Calculated properties

| Crystal | Symmetry | Theory | Plasma frequency ωp [eV] | Root-mean-square Fermi velocity [×10⁵ m/s] | Electrical resistivity times electron MFP [×10⁻¹⁶ Ω m²] | Lowest plasma frequency ωp [eV] | Maximum Drude plasma frequency [eV] | ρλ along the most favorable axis [×10⁻¹⁶ Ω m²] |
|---|---|---|---|---|---|---|---|---|
| tetragonal MnPd₅S | P4/mmm | r²SCAN | 3.07 | 3.72 | 22.9 | 2.83 | 3.49 | 22.7 |
| hexagonal MgMnB₄ | P6/mmm | r²SCAN | 3.77 | 4.19 | 17.5 | 1.53 | 4.49 | 12.6 |